crystal, symmetry, system, functional, remark, result
BaHfO9Si3, P-6c2, "point defect V_{Si}, in the growth environment that most promotes this defect", r2SCAN with HSE06 band edges, -, E_form at the VBM (q = -4) 19.51 eV
spinel Al2S4Zn, -, "point defect Si_{Al}, in the growth environment that most promotes this defect", r2SCAN with HSE06 band edges, -, E_form at the VBM (q = +1) -1.07 eV; E_form at the VBM (q = 0) 1.53 eV; E_form at the VBM (q = -1) 4.46 eV
BiO4Y, P2/c, "point defect Zr_{Y}, reservoirs: phases into which the host would decompose", r2SCAN with HSE06 band edges, further charges may be stable, E_form at the VBM (q = +1) -1.40 eV
NASICON NaO12P3Sn2, R-3c, "point defect Sb_{Sn}, in the growth environment that most promotes this defect", r2SCAN with HSE06 band edges, -, E_form at the VBM (q = +1) -2.64 eV; E_form at the VBM (q = -1) 4.19 eV
B3NdO6, C2/c, "point defect O_{i}, in the growth environment that most promotes this defect", r2SCAN with HSE06 band edges, further charges may be stable, E_form at the VBM (q = 0) 2.80 eV; E_form at the VBM (q = -1) 4.79 eV; E_form at the VBM (q = -2) 6.98 eV
LiInMo3O8, P3m1, "Tm on In's site, in the growth that favours it most", r2SCAN with HSE06 band edges, "Its formation energy is below zero at every Fermi level, so either the crystal takes up this defect in bulk, or a competing phase that would limit it isn't listed", E_form at the VBM (q = 0) -0.39 eV
BaBiO6Sb, P-31c, "point defect K_{Ba}, reservoirs: phases into which the host would decompose", r2SCAN with HSE06 band edges, further charges may be stable, E_form at the VBM (q = 0) 2.35 eV; E_form at the VBM (q = -1) 3.42 eV
S4Sn3Sr, Pm, "point defect H_{i}, in the growth environment that most promotes this defect", r2SCAN+rVV10 with HSE06 band edges, -, E_form at the VBM (q = +1) 1.21 eV; E_form at the VBM (q = -1) 2.27 eV
AlBaGaTe4, P4/nbm, "vanadium on the Ga site, in the growth environment that most promotes this defect", r2SCAN+rVV10 with HSE06 band edges, -, E_form at the VBM (q = +2) 0.72 eV; E_form at the VBM (q = +1) 0.38 eV; E_form at the VBM (q = 0) 0.74 eV; E_form at the VBM (q = -1) 2.46 eV
orthorhombic CaO3Zr, Pnma, "point defect V_{Zr}, in the growth environment that most promotes this defect", r2SCAN with HSE06 band edges, -, E_form at the VBM (q = +3) 2.97 eV; E_form at the VBM (q = +1) 5.62 eV; E_form at the VBM (q = 0) 7.06 eV; E_form at the VBM (q = -1) 8.97 eV; E_form at the VBM (q = -2) 10.82 eV
GaO5SrTa, C2/c, "point defect Si_{Ga}, in the growth environment that most promotes this defect", r2SCAN with HSE06 band edges, further charges may be stable, E_form at the VBM (q = +1) -3.40 eV; E_form at the VBM (q = 0) 1.38 eV
AgAlHg2S4, I-42m, "point defect Mg_{Al}, in the growth environment that most promotes this defect", r2SCAN with HSE06 band edges, -, E_form at the VBM (q = +1) 0.92 eV; E_form at the VBM (q = 0) 1.32 eV; E_form at the VBM (q = -1) 1.47 eV
BBi3O9Te, P6_3, "point defect V_{O}, 6c site at fractional coordinates (0.21, 0.75, 0.34), growth optimized for forming this defect", r2SCAN with HSE06 band edges, further charges may be stable, E_form at the VBM (q = +2) -2.35 eV; E_form at the VBM (q = +1) -0.46 eV; E_form at the VBM (q = 0) 0.96 eV
PbFCl-type ClNdO, -, "point defect S_{Cl}, in the growth environment that most promotes this defect", r2SCAN with HSE06 band edges, further charges may be stable, E_form at the VBM (q = +3) -3.61 eV; E_form at the VBM (q = +2) -1.77 eV; E_form at the VBM (q = +1) -0.52 eV; E_form at the VBM (q = 0) 1.36 eV; E_form at the VBM (q = -1) 3.30 eV
O6Sc2W, P4_2/mnm, "point defect O_{i}, in the growth environment that most promotes this defect", r2SCAN with HSE06 band edges, further charges may be stable, E_form at the VBM (q = 0) 2.65 eV; E_form at the VBM (q = -1) 5.08 eV; E_form at the VBM (q = -2) 6.60 eV
BiO6SbSn, P-31c, "point defect Sn_{Sb}, in the growth environment that most promotes this defect", r2SCAN with HSE06 band edges, -, E_form at the VBM (q = 0) 2.02 eV